DFT results

Mo₂Sn₃Se₁₀ in C2/m | r2SCAN+rVV10 (remark: doubtful: the cells may differ in a second way, such as a distortion that only some of them made, so their differences needn't come from the stated change) | volume of the unit cell 743.0 Å³ | number of atoms in the cell 30
ThV2Si2N in P4/mmm | DFT (r2SCAN) | volume of the unit cell (6 atoms) 89.22 Å³
LiSb3O4Cl2 in Amm2 | AM05 | cell volume V (20 atoms) 327.8 Å³
Hf5ZrN6 in C2/m | DFT (r2SCAN) | unit cell volume (24 atoms) 279.6 Å³
AlB8 in Pm | DFT (r2SCAN) | cell volume (Z = 7) 497.7 Å³
ZnTaF₆ in Immm | DFT (PBEsol) | volume of the unit cell 254.7 Å³ | number of atoms in the cell 16
Cd₄ZnS₃Se₂ in Cm | DFT (r2SCAN) | cell volume 507.8 Å³ | number of formula units Z 2
Cd₂Bi₂O₇ in Fd-3m | DFT (PBEsol) | unit-cell volume 1226 Å³ | number of formula units Z 8
La₃RuGa in Pnma | DFT (r2SCAN) | volume of the conventional unit cell 566.6 Å³ | number of formula units Z 4
LuCu6In6 in Immm | DFT (r2SCAN) | unit cell volume 448.2 Å³ | number of atoms in the cell 26 | volume per atom 17.24 Å³
Ru₆PbGe in P-6m2 | SevenNet-l3i5 (machine-learned potential) | cell volume 121.6 Å³ | number of atoms in the cell 8
U3N5 in C2/c | DFT (r2SCAN) | volume of the unit cell 455.0 Å³ | number of atoms in the cell 32
1T-platinum disulfide in P-3m1 | r2SCAN+rVV10 | conventional cell volume 56.04 Å³ | number of atoms in the cell 3 | volume per atom 18.68 Å³
Bi₃S₄Br in C2/m | DFT (r2SCAN) | volume of the unit cell (Z = 2) 554.2 Å³
MgMoSe₄ in P2/c | DFT (PBEsol) | unit-cell volume (Z = 2) 273.5 Å³
Sn3GeO8 in Immm | rigid-ion Morse (force field) | conventional cell volume 271.4 Å³ | number of formula units Z 2 | volume per atom 11.31 Å³